Computed values

r2SCAN run on Bi2O6S in C2/c finished: elastic modulus c46 = -4.4 GPa
r2SCAN run on RbH2PO4·H2O in P21/c finished: elastic modulus c44 = 10.4 GPa, elastic modulus c55 = 13.7 GPa, elastic modulus c66 = 15.4 GPa, elastic modulus c15 = 1.7 GPa, elastic modulus c25 = 0.7 GPa, elastic modulus c35 = -8.0 GPa
r²SCAN+rVV10 run on BH4NaO4 in P21/c finished: elastic modulus c46 = -5.0 GPa
r2SCAN run on Li6O6RbTa in R-3m finished: elastic modulus c11 = 186 GPa, elastic modulus c12 = 70.1 GPa, elastic modulus c13 = 44.7 GPa, elastic modulus c33 = 228 GPa, elastic modulus c44 = 63.7 GPa, elastic modulus c14 = 16.9 GPa
r²SCAN+U run on FeO24Sb3V6 in R3 finished: elastic modulus c15 = 0.5 GPa
r2SCAN run on Ba2IrRhSn4 in Amm2 finished: elastic modulus c11 = 104 GPa, elastic modulus c12 = 66.8 GPa, elastic modulus c13 = 38.6 GPa, elastic modulus c22 = 124 GPa, elastic modulus c23 = 36.6 GPa, elastic modulus c33 = 74.4 GPa
r2SCAN run on Ag4MgSc in Cmmm finished: elastic modulus c44 = 41.8 GPa, elastic modulus c55 = 5.4 GPa, elastic modulus c66 = 40.2 GPa
r2SCAN run on Nd(HCO2)3 in R3m finished: elastic modulus c11 = 135 GPa, elastic modulus c12 = 70.5 GPa, elastic modulus c13 = 53.6 GPa, elastic modulus c33 = 129 GPa, elastic modulus c44 = 32.9 GPa, elastic modulus c14 = -9.5 GPa
r2SCAN run on NaMgP in P4/nmm finished: elastic modulus c11 = 93.3 GPa, elastic modulus c12 = 4.9 GPa, elastic modulus c13 = 23.3 GPa, elastic modulus c33 = 76.1 GPa, elastic modulus c44 = 17.7 GPa, elastic modulus c66 = 26.1 GPa
r²SCAN+U run on Mo2O12P3Sr in P-1 finished: elastic modulus c11 = 88.8 GPa, elastic modulus c12 = 12.4 GPa, elastic modulus c13 = 50.1 GPa, elastic modulus c22 = 87.8 GPa, elastic modulus c23 = 51.7 GPa, elastic modulus c33 = 160 GPa
r2SCAN run on La13Zn2 in P-1 finished: elastic modulus c44 = 20.3 GPa, elastic modulus c55 = 13.9 GPa, elastic modulus c66 = 15.5 GPa, elastic modulus c14 = 0.7 GPa, elastic modulus c15 = 4.2 GPa, elastic modulus c16 = 0.6 GPa
r2SCAN run on Mg6Sc5Y in Immm finished: elastic modulus c11 = 110 GPa, elastic modulus c12 = 41.7 GPa, elastic modulus c13 = -0.1 GPa, elastic modulus c22 = 66.2 GPa, elastic modulus c23 = 42.0 GPa, elastic modulus c33 = 109 GPa
r2SCAN run on BrCu6PS5 in R3c finished: elastic modulus c11 = 123 GPa, elastic modulus c12 = 56.4 GPa, elastic modulus c13 = 51.3 GPa, elastic modulus c33 = 115 GPa, elastic modulus c44 = 29.0 GPa, elastic modulus c14 = -4.6 GPa
r²SCAN+rVV10 run on C8H20N14Ni in P-1 finished: elastic modulus c44 = 9.3 GPa, elastic modulus c55 = 12.2 GPa, elastic modulus c66 = 23.6 GPa, elastic modulus c14 = 3.2 GPa, elastic modulus c15 = -5.9 GPa, elastic modulus c16 = -15.7 GPa
r²SCAN+U+rVV10 run on Ba2Cl6Co in P21/c finished: elastic modulus c44 = 13.9 GPa, elastic modulus c55 = 11.5 GPa, elastic modulus c66 = 22.7 GPa, elastic modulus c15 = 5.3 GPa, elastic modulus c25 = -2.8 GPa, elastic modulus c35 = -3.1 GPa
r2SCAN run on CuIn2PS2 in I-4m2 finished: elastic modulus c11 = 123 GPa, elastic modulus c12 = 34.7 GPa, elastic modulus c13 = 58.6 GPa, elastic modulus c33 = 91.0 GPa, elastic modulus c44 = 38.4 GPa, elastic modulus c66 = 17.4 GPa
r2SCAN run on AuGeP in C2 finished: elastic modulus c46 = -13.2 GPa
r2SCAN run on Ca4N4Si in P-1 finished: elastic modulus c11 = 159 GPa, elastic modulus c12 = 61.3 GPa, elastic modulus c13 = 70.5 GPa, elastic modulus c22 = 202 GPa, elastic modulus c23 = 71.5 GPa, elastic modulus c33 = 146 GPa
r2SCAN run on Eu2O7Pt2 in Fd-3m finished: elastic modulus c11 = 299 GPa, elastic modulus c12 = 143 GPa, elastic modulus c44 = 97.5 GPa
r2SCAN run on Pd5InAl in P4/mmm finished: elastic modulus c11 = 197 GPa, elastic modulus c12 = 113 GPa, elastic modulus c13 = 137 GPa, elastic modulus c33 = 190 GPa, elastic modulus c44 = 55.7 GPa, elastic modulus c66 = 57.2 GPa
r2SCAN run on Al2CaO6Si in P1 finished: elastic modulus c24 = -3.3 GPa, elastic modulus c25 = 18.5 GPa, elastic modulus c26 = 5.9 GPa, elastic modulus c34 = -8.1 GPa, elastic modulus c35 = 15.2 GPa, elastic modulus c36 = 3.7 GPa
r²SCAN+rVV10 run on LaSiTe3 in P21/c finished: elastic modulus c11 = 51.4 GPa, elastic modulus c12 = 30.6 GPa, elastic modulus c13 = 24.3 GPa, elastic modulus c22 = 62.0 GPa, elastic modulus c23 = 36.9 GPa, elastic modulus c33 = 58.2 GPa
r2SCAN run on Al4LaNi2Zn in Immm finished: elastic modulus c11 = 173 GPa, elastic modulus c12 = 69.2 GPa, elastic modulus c13 = 43.2 GPa, elastic modulus c22 = 192 GPa, elastic modulus c23 = 74.3 GPa, elastic modulus c33 = 151 GPa
r2SCAN run on Ca3Lu4O9 in R3 finished: elastic modulus c15 = -2.1 GPa
r²SCAN+rVV10 run on C13H12N2O in P-1 finished: elastic modulus c45 = 0.8 GPa, elastic modulus c46 = 0.3 GPa, elastic modulus c56 = 0.8 GPa
r2SCAN run on Zr3CoNi2Al3 in P-62m finished: elastic modulus c11 = 230 GPa, elastic modulus c12 = 86.2 GPa, elastic modulus c13 = 133 GPa, elastic modulus c33 = 176 GPa, elastic modulus c44 = 91.7 GPa
r²SCAN+U run on Cu3Mn2F12·12H2O in P-1 finished: elastic modulus c45 = -0.9 GPa, elastic modulus c46 = 1.0 GPa, elastic modulus c56 = -0.2 GPa
r2SCAN run on F7HIRb in P-1 finished: elastic modulus c24 = 0.4 GPa, elastic modulus c25 = 1.4 GPa, elastic modulus c26 = 0.2 GPa, elastic modulus c34 = 0.7 GPa, elastic modulus c35 = 0.9 GPa, elastic modulus c36 = -0.5 GPa
r2SCAN run on Ba9O24Si6Y2 in R-3 finished: elastic modulus c11 = 149 GPa, elastic modulus c12 = 50.7 GPa, elastic modulus c13 = 42.1 GPa, elastic modulus c33 = 155 GPa, elastic modulus c44 = 44.4 GPa, elastic modulus c14 = -0.8 GPa
r2SCAN run on Ba3MgNb2O9 in P-3m1 finished: elastic modulus c11 = 267 GPa, elastic modulus c12 = 83.7 GPa, elastic modulus c13 = 74.3 GPa, elastic modulus c33 = 280 GPa, elastic modulus c44 = 79.6 GPa, elastic modulus c14 = 12.7 GPa
r2SCAN run on Ba2InRh in Amm2 (remark: elastically unstable) finished: elastic modulus c44 = 11.5 GPa, elastic modulus c55 = -12.1 GPa, elastic modulus c66 = 17.0 GPa
r2SCAN run on H2LiO4P in Pna21 finished: elastic modulus c11 = 46.7 GPa, elastic modulus c12 = 20.5 GPa, elastic modulus c13 = 26.6 GPa, elastic modulus c22 = 63.1 GPa, elastic modulus c23 = 21.1 GPa, elastic modulus c33 = 63.1 GPa